DFT results

At the r²SCAN level, V5Mn6Al (No. 71) shows a site moments (Al) of -0.10 μB.
At the r²SCAN level, Hf2Fe2In (No. 65) shows a site moments (Hf) of -0.23 μB and a site moments (Fe) of 2.14 μB.